Calculated properties

Compound & Symmetry & Method & Unit cell volume (Z = 2) [Å³] \\
\hline
SrI₂O₆ & P2₁, monoclinic & r2SCAN meta-GGA & 286.6 \\